DFT results

| Crystal | Symmetry | Method | Remark | Result |
|---|---|---|---|---|
| KPd2Sb2 | I4/mmm | r²SCAN, for the best-conducting or the mean polarisation | above a zero of ε1 at 3.00 eV that is too damped to count | lowest plasmon energy ħω_p (highest-conductivity or averaged polarization) 13.11 eV |
| CsLiZnS<sub>2</sub> (cesium lithium zinc sulfide) | I-4m2, no. 119 | r²SCAN+rVV10 | - | cell volume per atom 22.6 Å³/atom |